First-principles data

crystalline Cu3Mo on amorphous Al2O3 with 2 O/nm² between them by DFT (r2SCAN) (remark: a learned potential made the glass) => workfunction of the detached gate metal 5.178 eV, unrelaxed W_ad 2.002 J/m²
CsRb2KCl4 in P2/m by r2SCAN+rVV10 => K quadrupolar coupling magnitude 0.579 MHz, highest K NQR frequency 0.295 MHz
Co8NiPt in P3m1 by EAM (force field) => elastic tensor component C44 61.37 GPa, Voigt-Reuss-Hill Poisson ratio ν_VRH 0.353, v_L (polycrystal) 5.023 km s⁻¹, S-wave velocity of the polycrystalline material 2.397 km s⁻¹, Debye temperature derived from elastic moduli 355.8 K
Ga3AlO6 in P-1 by DFT (r2SCAN) => directionally averaged linear thermal expansion coefficient α_L at 1300 K 7.3 10⁻⁶/K
Al2TeO6 in P321 by DFT (r2SCAN) => effective mass of conduction electrons within the a–b plane 0.44 m0, electron effective mass along [001] 0.59 m0
La2Mg4CoCu in Amm2, (1 0 2) facet, terminated by half a layer of La over La and Mg by DFT (r2SCAN) => work function Φ 2.6 eV
CdMg2S2Se in Imm2 by DFT-PBEsol => B_0 55 GPa
YCl3 (yttrium chloride) in C2/m, absolute temperature 300 K by r2SCAN+rVV10 => median group speed of heat-carrying modes in the direction of poorest heat conduction 0.98 km s⁻¹, median lifetime of heat-carrying phonons along the direction of lowest thermal conductivity 7.0 ps
Zn5S4Te in I-4m2 by PET-OMAD-S (machine-learned potential) => B_0 69 GPa
BaSrMgMoO6 in F-43m by AM05 (remark: doubtful) => hole eff. mass (directional harmonic avg.) 1.453 m0
ZnCoO2 in Pmmm by DFT-PBEsol => S-wave velocity of the polycrystalline material 3.001 km s⁻¹, Debye temperature derived from elastic moduli 477.0 K
CsCrCl3 (cesium chromium trichloride) in C2/c by r2SCAN+U+rVV10 => ⟨μ_spin(Cr)⟩ including induced moments 4 Bohr magnetons
TiMoTaSe6 in P3m1 by r2SCAN+rVV10 => formation energy per atom -0.9 eV atom⁻¹
Cu3Ag in C2/m by DFT (r2SCAN) => N_3d(E_F) of Cu in states/(eV·Cu atom) 0.092, N_4d(E_F) of Ag in states/(eV·Ag atom) 0.051
NaCl5 in Cm by r2SCAN+rVV10 shifted to the HSE06 gap => theoretical offset of the absorption onset above the band gap 0.25 eV, direct optical absorption onset E_onset at 10 μm⁻¹ 3.97 eV, α_dir(589 nm) 0.00 per μm, ideal PCE at 0.5 μm absorber thickness (direct transitions only) 1.6 %
paraelectric KDA by DFT (r2SCAN) => ab-plane hole mass 22 m0